DFT results

crystal  space group  system  method  remark  result
orthorhombic Sn2Pt2NbY  Pmn21  free holes  HSE06+SOC  -  thermopower S with 1e+18 carriers/cm³ at 600 K 622 uV/K; thermopower S with 1e+19 carriers/cm³ at 600 K 425 uV/K; thermopower S with 1e+20 carriers/cm³ at 600 K 230 uV/K; thermopower S with 1e+21 carriers/cm³ at 600 K 75 uV/K
Ba4HfTi3O12  I4mm  holes  r2SCAN+SOC  -  thermopower S with 1e+18 carriers/cm³ at 600 K 735 uV/K; thermopower S with 1e+19 carriers/cm³ at 600 K 537 uV/K; thermopower S with 1e+20 carriers/cm³ at 600 K 341 uV/K; thermopower S with 1e+21 carriers/cm³ at 600 K 160 uV/K
Cs2Ni3Se4  Fmmm  electrons  r2SCAN+SOC  The undoped crystal's own electrons and holes change the coefficient by 10 μV/K or more up to 10¹⁸ per cm³ at 600 K and up to 10¹⁹ at 900 K, and the second set's often at heavier doping and lower temperature too. Those values hang on the gap, and on giving electrons and holes the same relaxation time. r2SCAN usually makes a gap too narrow. HSE06 gives these bands a gap of 1.93 eV  thermopower S with 1e+18 carriers/cm³ at 600 K -713 uV/K; thermopower S with 1e+19 carriers/cm³ at 600 K -546 uV/K; thermopower S with 1e+20 carriers/cm³ at 600 K -348 uV/K; thermopower S with 1e+21 carriers/cm³ at 600 K -152 uV/K
monoclinic Al2Ag2TeS3  C2  free holes  r2SCAN+SOC  -  thermopower S with 1e+18 carriers/cm³ at 600 K 782 uV/K; thermopower S with 1e+19 carriers/cm³ at 600 K 584 uV/K; thermopower S with 1e+20 carriers/cm³ at 600 K 386 uV/K; thermopower S with 1e+21 carriers/cm³ at 600 K 190 uV/K
hexagonal MgBaSiO4  P63  free holes  HSE06+SOC  The holes are so heavy that they may hop rather than move in bands, which the calculation assumes  thermopower S with 1e+18 carriers/cm³ at 600 K 838 uV/K; thermopower S with 1e+19 carriers/cm³ at 600 K 640 uV/K; thermopower S with 1e+20 carriers/cm³ at 600 K 442 uV/K; thermopower S with 1e+21 carriers/cm³ at 600 K 245 uV/K
SrHfGeO5  C2/c  holes  r2SCAN+SOC  -  thermopower S with 1e+18 carriers/cm³ at 600 K 739 uV/K; thermopower S with 1e+19 carriers/cm³ at 600 K 541 uV/K; thermopower S with 1e+20 carriers/cm³ at 600 K 342 uV/K; thermopower S with 1e+21 carriers/cm³ at 600 K 141 uV/K
Ca3AsN  Pnma  holes  r2SCAN+SOC  -  thermopower S with 1e+18 carriers/cm³ at 600 K 566 uV/K; thermopower S with 1e+19 carriers/cm³ at 600 K 371 uV/K; thermopower S with 1e+20 carriers/cm³ at 600 K 196 uV/K; thermopower S with 1e+21 carriers/cm³ at 600 K 71 uV/K
SbTe  P-3m1  holes  r2SCAN+SOC  The undoped crystal's own electrons and holes change the coefficient by 10 μV/K or more up to 10¹⁹ per cm³ at 300 K, up to 10²⁰ at 600 K and up to 10²⁰ at 900 K, and the second set's often at heavier doping and lower temperature too. Those values hang on the overlap, and on giving electrons and holes the same relaxation time. r2SCAN can close a real gap. HSE06 gives these bands no gap  thermopower S with 1e+18 carriers/cm³ at 600 K 64 uV/K; thermopower S with 1e+19 carriers/cm³ at 600 K 71 uV/K; thermopower S with 1e+20 carriers/cm³ at 600 K 84 uV/K
Sr2Si5N8  Pmn21  electrons  r2SCAN+SOC  -  thermopower S with 1e+18 carriers/cm³ at 600 K -704 uV/K; thermopower S with 1e+19 carriers/cm³ at 600 K -506 uV/K; thermopower S with 1e+20 carriers/cm³ at 600 K -310 uV/K; thermopower S with 1e+21 carriers/cm³ at 600 K -128 uV/K
cubic BiDyBa2O6  Fm-3m  free holes  HSE06  -  thermopower S with 1e+18 carriers/cm³ at 600 K 852 uV/K; thermopower S with 1e+19 carriers/cm³ at 600 K 654 uV/K; thermopower S with 1e+20 carriers/cm³ at 600 K 456 uV/K; thermopower S with 1e+21 carriers/cm³ at 600 K 259 uV/K
Rb2Se2  P-62m  electrons  r2SCAN+SOC  The undoped crystal's own electrons and holes change the coefficient by 10 μV/K or more up to 10¹⁸ per cm³ at 900 K, and the second set's often at heavier doping and lower temperature too. Those values hang on the gap, and on giving electrons and holes the same relaxation time. r2SCAN usually makes a gap too narrow. HSE06 gives these bands a gap of 1.74 eV  thermopower S with 1e+18 carriers/cm³ at 600 K -604 uV/K; thermopower S with 1e+19 carriers/cm³ at 600 K -407 uV/K; thermopower S with 1e+20 carriers/cm³ at 600 K -226 uV/K; thermopower S with 1e+21 carriers/cm³ at 600 K -98 uV/K
orthorhombic Ag3AsS4  Pmn21  electron transport  r2SCAN+SOC  The undoped crystal's own electrons and holes change the coefficient by 10 μV/K or more up to 10¹⁸ per cm³ at 900 K, and the second set's often at heavier doping and lower temperature too. Those values hang on the gap, and on giving electrons and holes the same relaxation time. r2SCAN usually makes a gap too narrow. HSE06 gives these bands a gap of 1.56 eV  thermopower S with 1e+18 carriers/cm³ at 600 K -372 uV/K; thermopower S with 1e+19 carriers/cm³ at 600 K -188 uV/K; thermopower S with 1e+20 carriers/cm³ at 600 K -68 uV/K
orthorhombic InBa2AsS5  Cmc21  free holes  r2SCAN+SOC  -  thermopower S with 1e+18 carriers/cm³ at 600 K 662 uV/K; thermopower S with 1e+19 carriers/cm³ at 600 K 464 uV/K; thermopower S with 1e+20 carriers/cm³ at 600 K 266 uV/K; thermopower S with 1e+21 carriers/cm³ at 600 K 78 uV/K
BaGaTaO5  C2/c  holes  r2SCAN+SOC  -  thermopower S with 1e+18 carriers/cm³ at 600 K 782 uV/K; thermopower S with 1e+19 carriers/cm³ at 600 K 584 uV/K; thermopower S with 1e+20 carriers/cm³ at 600 K 386 uV/K; thermopower S with 1e+21 carriers/cm³ at 600 K 192 uV/K
cubic RhPSe  P213  free holes  HSE06+SOC  -  thermopower S with 1e+18 carriers/cm³ at 600 K 658 uV/K; thermopower S with 1e+19 carriers/cm³ at 600 K 460 uV/K; thermopower S with 1e+20 carriers/cm³ at 600 K 267 uV/K; thermopower S with 1e+21 carriers/cm³ at 600 K 102 uV/K
CaCu2O2  I41/amd  holes  HSE06+SOC  -  thermopower S with 1e+18 carriers/cm³ at 600 K 786 uV/K; thermopower S with 1e+19 carriers/cm³ at 600 K 587 uV/K; thermopower S with 1e+20 carriers/cm³ at 600 K 390 uV/K; thermopower S with 1e+21 carriers/cm³ at 600 K 204 uV/K
cubic Pb2K2O3  I213  free holes  HSE06+SOC  -  thermopower S with 1e+18 carriers/cm³ at 600 K 432 uV/K; thermopower S with 1e+19 carriers/cm³ at 600 K 240 uV/K; thermopower S with 1e+20 carriers/cm³ at 600 K 89 uV/K
tetragonal TiZnBaSe4  P4/nbm  free holes  r2SCAN+SOC  -  thermopower S with 1e+18 carriers/cm³ at 600 K 645 uV/K; thermopower S with 1e+19 carriers/cm³ at 600 K 448 uV/K; thermopower S with 1e+20 carriers/cm³ at 600 K 254 uV/K; thermopower S with 1e+21 carriers/cm³ at 600 K 91 uV/K
monoclinic SnGaBa2As  P21/m  electron transport  r2SCAN+SOC  The undoped crystal's own electrons and holes change the coefficient by 10 μV/K or more up to 10¹⁹ per cm³ at 300 K, up to 10²⁰ at 600 K and up to 10²⁰ at 900 K, and the second set's often at heavier doping and lower temperature too. Those values, of which some even have their sign reversed, hang on the gap, and on giving electrons and holes the same relaxation time. r2SCAN usually makes a gap too narrow. HSE06 gives these bands a gap of 0.22 eV  thermopower S with 1e+18 carriers/cm³ at 600 K 25 uV/K; thermopower S with 1e+20 carriers/cm³ at 600 K -133 uV/K; thermopower S with 1e+21 carriers/cm³ at 600 K -73 uV/K
monoclinic Ba3In2P4O16  P21/c  free holes  r2SCAN+SOC  The holes are so heavy that they may hop rather than move in bands, which the calculation assumes  thermopower S with 1e+18 carriers/cm³ at 600 K 780 uV/K; thermopower S with 1e+19 carriers/cm³ at 600 K 582 uV/K; thermopower S with 1e+20 carriers/cm³ at 600 K 383 uV/K; thermopower S with 1e+21 carriers/cm³ at 600 K 184 uV/K
trigonal V2ZrSrO8  P-3m1  electron transport  r2SCAN+SOC  -  thermopower S with 1e+18 carriers/cm³ at 600 K -700 uV/K; thermopower S with 1e+19 carriers/cm³ at 600 K -502 uV/K; thermopower S with 1e+20 carriers/cm³ at 600 K -308 uV/K; thermopower S with 1e+21 carriers/cm³ at 600 K -135 uV/K
rhombohedral AlMg3CaNa3F14  R-3m  electron transport  r2SCAN+SOC  -  thermopower S with 1e+18 carriers/cm³ at 600 K -510 uV/K; thermopower S with 1e+19 carriers/cm³ at 600 K -313 uV/K; thermopower S with 1e+20 carriers/cm³ at 600 K -133 uV/K
LiGaSi  F-43m  holes  r2SCAN+SOC  The undoped crystal's own electrons and holes change the coefficient by 10 μV/K or more up to 10¹⁹ per cm³ at 600 K and up to 10²⁰ at 900 K, and the second set's often at heavier doping and lower temperature too. Those values hang on the gap, and on giving electrons and holes the same relaxation time. r2SCAN usually makes a gap too narrow. HSE06 gives these bands a gap of 0.54 eV  thermopower S with 1e+18 carriers/cm³ at 600 K 155 uV/K; thermopower S with 1e+19 carriers/cm³ at 600 K 309 uV/K; thermopower S with 1e+20 carriers/cm³ at 600 K 173 uV/K; thermopower S with 1e+21 carriers/cm³ at 600 K 48 uV/K
trigonal Be2MgP2  P-3m1  free holes  r2SCAN+SOC  The undoped crystal's own electrons and holes change the coefficient by 10 μV/K or more up to 10¹⁸ per cm³ at 900 K, and the second set's often at heavier doping and lower temperature too. Those values hang on the gap, and on giving electrons and holes the same relaxation time. r2SCAN usually makes a gap too narrow. HSE06 gives these bands a gap of 1.26 eV  thermopower S with 1e+18 carriers/cm³ at 600 K 598 uV/K; thermopower S with 1e+19 carriers/cm³ at 600 K 401 uV/K; thermopower S with 1e+20 carriers/cm³ at 600 K 212 uV/K; thermopower S with 1e+21 carriers/cm³ at 600 K 74 uV/K
triclinic Ag6SeSF2  P1  electron transport  HSE06+SOC  -  thermopower S with 1e+18 carriers/cm³ at 600 K -478 uV/K; thermopower S with 1e+19 carriers/cm³ at 600 K -283 uV/K; thermopower S with 1e+20 carriers/cm³ at 600 K -122 uV/K
rhombohedral Au3SbS3  R3c  free holes  HSE06+SOC  -  thermopower S with 1e+18 carriers/cm³ at 600 K 582 uV/K; thermopower S with 1e+19 carriers/cm³ at 600 K 386 uV/K; thermopower S with 1e+20 carriers/cm³ at 600 K 211 uV/K; thermopower S with 1e+21 carriers/cm³ at 600 K 108 uV/K
rhombohedral HfCaO3  R-3c  free holes  r2SCAN+SOC  -  thermopower S with 1e+18 carriers/cm³ at 600 K 697 uV/K; thermopower S with 1e+19 carriers/cm³ at 600 K 501 uV/K; thermopower S with 1e+20 carriers/cm³ at 600 K 319 uV/K; thermopower S with 1e+21 carriers/cm³ at 600 K 197 uV/K
orthorhombic CuBiSe2  Pnma  electron transport  HSE06+SOC  -  thermopower S with 1e+18 carriers/cm³ at 600 K -665 uV/K; thermopower S with 1e+19 carriers/cm³ at 600 K -482 uV/K; thermopower S with 1e+20 carriers/cm³ at 600 K -293 uV/K; thermopower S with 1e+21 carriers/cm³ at 600 K -126 uV/K
orthorhombic VAgCaO4  Pnma  electron transport  HSE06+SOC  -  thermopower S with 1e+18 carriers/cm³ at 600 K -675 uV/K; thermopower S with 1e+19 carriers/cm³ at 600 K -477 uV/K; thermopower S with 1e+20 carriers/cm³ at 600 K -282 uV/K; thermopower S with 1e+21 carriers/cm³ at 600 K -110 uV/K
trigonal Bi3Te2S  P-3m1  free holes  r2SCAN+SOC  The undoped crystal's own electrons and holes change the coefficient by 10 μV/K or more up to 10¹⁹ per cm³ at 300 K, up to 10²⁰ at 600 K and up to 10²⁰ at 900 K, and the second set's often at heavier doping and lower temperature too. Those values hang on the gap, and on giving electrons and holes the same relaxation time. r2SCAN usually makes a gap too narrow. HSE06 gives these bands a gap of 0.04 eV  thermopower S with 1e+19 carriers/cm³ at 600 K 32 uV/K; thermopower S with 1e+20 carriers/cm³ at 600 K 74 uV/K; thermopower S with 1e+21 carriers/cm³ at 600 K 30 uV/K
hexagonal Ca7H12Cl2  P-6  electron transport  HSE06+SOC  -  thermopower S with 1e+18 carriers/cm³ at 600 K -752 uV/K; thermopower S with 1e+19 carriers/cm³ at 600 K -554 uV/K; thermopower S with 1e+20 carriers/cm³ at 600 K -357 uV/K; thermopower S with 1e+21 carriers/cm³ at 600 K -174 uV/K
monoclinic ScAuSrTe3  P21/m  free holes  HSE06+SOC  -  thermopower S with 1e+18 carriers/cm³ at 600 K 459 uV/K; thermopower S with 1e+19 carriers/cm³ at 600 K 275 uV/K; thermopower S with 1e+20 carriers/cm³ at 600 K 117 uV/K; thermopower S with 1e+21 carriers/cm³ at 600 K 39 uV/K